{"compound": "Ca3Bi2 (tricalcium dibismuthide)", "space_group": "#164", "method": "r²SCAN+rVV10", "incompressibility [GPa]": 29}